DFT results

At the vdW-DF-C09 level, hcp Cd in P63/mmc shows a lowest optical phonon frequency at Γ (imaginary shown as negative) of 46.69 cm-1.

At the phonons alone in r²SCAN, at 300 K level, barium zinc aluminum silicide (BaZnAl2Si) in I4mm shows an electron MFP at 300 K from r²SCAN of 7.8 nm.